Calculated properties

- monoclinic Cu<sub>2</sub>HfSeS<sub>2</sub> (No. 12): r²SCAN + spin-orbit coupling (remark: The undoped crystal's own electrons and holes change the coefficient by 10 μV/K or more up to 10¹⁹ per cm³ at 900 K, and the second set's often at heavier doping and lower temperature too. Those values hang on the gap, and on giving electrons and holes the same relaxation time. r2SCAN usually makes a gap too narrow) Seebeck coefficient S (undoped, DOS scattering, 600 K) -212 μV K⁻¹, Seebeck coefficient S (undoped, DOS scattering, 900 K) -302 μV K⁻¹
- monoclinic LaSiP<sub>3</sub> (No. 14): HSE06 + spin-orbit coupling Seebeck coefficient S (undoped, DOS scattering, 900 K) -613 μV K⁻¹